First-principles data

Task: estimate the AM05 result for CsNa2CuO2 (I4/mmm).
Answer: unit cell volume (Z = 2) 214.1 Å³

Task: estimate the SOGGA11 result for LiAg2SbS4 (I-4).
Answer: volume of the unit cell (16 atoms) 411.6 Å³